Computed values

According to DFT (r2SCAN), PdPt in Cmmm has an atomic volume of 15.3 A^3/atom.